Computed values

Q: What does r²SCAN+U+rVV10 give for LiCrSi2O6 [C2/c, No. 15]?
A: The cell volume is 404.4 Å³, the number of formula units Z is 4 and the volume per atom is 10.11 Å³.

Q: What does SevenNet-l3i5 (machine-learned potential) give for InGa2Al2Sb5 [Cm, No. 8]?
A: The cell volume is 623.5 Å³ and the number of formula units Z is 2.

Q: What does SCAN give for CsTmCdTe3 [Cmcm, No. 63]?
A: The cell volume is 892.8 Å³ and the number of atoms in the cell is 24.

Q: What does DFT-PBE give for hexagonal WC?
A: The cell volume (Z = 1) is 21.11 Å³.

Task: estimate the DFT-r2SCAN result for AlB2-type MnB2.
Answer: cell volume (3 atoms) 23.61 Å³

Task: estimate the DFT-r2SCAN result for GdBeSi [P63/mmc, No. 194].
Answer: cell volume 107.8 Å³ and number of atoms in the cell 6

Q: What does PET-OMat-S (machine-learned potential) give for CsKZnPb [Ama2, No. 40]?
A: The cell volume is 689.6 Å³ and the number of atoms in the cell is 16.

Q: What does DFT-r2SCAN give for BeCN2 [I-4m2, No. 119]?
A: The cell volume (Z = 2) is 75.81 Å³ and the volume per atom is 9.476 Å³.

Task: estimate the DFT-r2SCAN result for alpha-CdCrO4.
Answer: cell volume 343.9 Å³, number of formula units Z 4 and volume per atom 14.33 Å³

Q: What does DFT-r2SCAN give for Ag7CuMnGa7O8S8 [P1, No. 1]?
A: The cell volume (Z = 1) is 592.3 Å³.

Q: What does SevenNet-l3i5+D3(BJ) (machine-learned potential) give for HgCdSeTe [R3m, No. 160]?
A: The cell volume (hexagonal axes) is 384.2 Å³ and the number of formula units Z is 3.

Q: What does DFT-PBE give for Mn2PtPd [Pmmm] (remark: not the ground state)?
A: The cell volume (Z = 1) is 60.62 Å³.

Q: What does DFT-HSE06 give for TiMnSb [P4/nmm, No. 129]?
A: The cell volume is 101.3 Å³, the number of atoms in the cell is 6 and the volume per atom is 16.88 Å³.

Task: estimate the r²SCAN+D4 result for HfCl [R-3m, No. 166].
Answer: cell volume (hexagonal axes, 12 atoms) 265.1 Å³

Task: estimate the HSE06+D3(BJ) result for C3H6NSb [C2/c, No. 15].
Answer: cell volume 1023 Å³, number of atoms in the cell 88 and volume per atom 11.62 Å³

Q: What does SevenNet-l3i5 (machine-learned potential) give for Ni2In-type Rb2S [P63/mmc]?
A: The cell volume (6 atoms) is 206.4 Å³.

Task: estimate the DFT-r2SCAN result for fcc Rh.
Answer: cell volume 55.09 Å³ and number of atoms in the cell 4

Q: What does DFT (LDA) give for Mg2Sc3Hf [P4/mmm, No. 123]?
A: The cell volume (Z = 1) is 130.6 Å³.

Task: estimate the DFT-r2SCAN result for Sc2Zn3Ge [Fmmm].
Answer: cell volume (48 atoms) 820.8 Å³ and volume per atom 17.10 Å³

Q: What does MACE-MPA-0 (machine-learned potential) give for Zn2Sb2O7 [C2/m, No. 12]?
A: The cell volume is 330.4 Å³ and the number of atoms in the cell is 22.

Q: What does rigid-ion Morse (force field) give for ZnSnO3 [Pnma, No. 62]?
A: The cell volume is 219.6 Å³, the number of atoms in the cell is 20 and the volume per atom is 10.98 Å³.

Task: estimate the vdW-DF3-opt2 result for tetragonal Heusler Rh2FeSn.
Answer: cell volume (8 atoms) 119.1 Å³

Q: What does PET-OMat-S+D3(BJ) (machine-learned potential) give for WMo3S6Se2 [Pm, No. 6]?
A: The cell volume is 216.9 Å³ and the number of formula units Z is 1.

Task: estimate the r²SCAN+U result for Ti2WO6 [Pmn21, No. 31].
Answer: cell volume 233.6 Å³ and number of atoms in the cell 18

Task: estimate the DFT-r2SCAN result for MnRh5In4 [P4/mmm, No. 123].
Answer: cell volume (Z = 1) 159.8 Å³ and volume per atom 15.98 Å³

Q: What does PET-OMAD-S (machine-learned potential) give for Ca2MgH6 [P-3m1]?
A: The cell volume is 90.51 Å³ and the number of atoms in the cell is 9.

Q: What does r²SCAN+U give for FeTcF6 [P-1, No. 2]?
A: The cell volume is 105.1 Å³, the number of formula units Z is 1 and the volume per atom is 13.14 Å³.

Q: What does DFT-r2SCAN give for YMgFe2 [P4/nmm, No. 129]?
A: The cell volume is 961.4 Å³ and the number of formula units Z is 12.

Q: What does DFT-r2SCAN give for Mo5Ru [P4/mmm, No. 123]?
A: The cell volume (Z = 1) is 92.52 Å³.

Task: estimate the r²SCAN+D4 result for P4O7 [P-1, No. 2].
Answer: cell volume (22 atoms) 312.4 Å³ and volume per atom 14.20 Å³

Task: estimate the r²SCAN+rVV10 result for LaSnSb [Cmcm].
Answer: cell volume (12 atoms) 348.6 Å³

Task: estimate the DFT-PBEsol result for Gd2S3-type Y2O3 [Pnma, No. 62].
Answer: cell volume 250.6 Å³ and number of atoms in the cell 20